First-principles data

PbZn2SeTe2 (space group Imm2) by r2SCAN => volume of the unit cell (Z = 2) 381.7 Å³
trigonal YAuSe2 (space group P3m1, trigonal) by PBEsol => volume of the conventional unit cell 104.1 Å³, number of atoms in the cell 4, volume per atom 26.02 Å³
B20 RuGe by HSE06 => conventional cell volume 112.6 Å³, number of formula units Z 4, volume per atom 14.07 Å³
Rb (space group Im-3m) by vdW-DF-cx => volume of the conventional unit cell (2 atoms) 144.8 Å³
antiperovskite La3AlN (space group Pm-3m) by PBEsol => cell volume (Z = 1) 127.1 Å³, volume per atom 25.41 Å³
orthorhombic Zn4MgS3Te2 (space group Imm2, orthorhombic) by r2SCAN => cell volume V (20 atoms) 473.3 Å³
hexagonal RhAg3 (space group P63/mmc, hexagonal) by r2SCAN => cell volume V 130.9 Å³, number of atoms in the cell 8
KPd2S3 (space group R-3m) by HSE06 => unit cell volume (hexagonal axes) 831.2 Å³, number of atoms in the cell 36
CoC4H2O4·3H2O (space group Cc) by r2SCAN+rVV10 => cell volume V (Z = 4) 692.8 Å³, volume per atom 8.660 Å³
tetragonal Cd2ZnTi (space group P4/mmm, tetragonal) by TM => unit cell volume 70.26 Å³, number of atoms in the cell 4
VW (space group I41/amd) by PET-MAD-S 1.6 (machine-learned potential) => unit-cell volume 237.1 Å³, number of formula units Z 8
monoclinic Cd4ZnS4Se (space group Cm, monoclinic) by r2SCAN => volume of the conventional unit cell (20 atoms) 496.3 Å³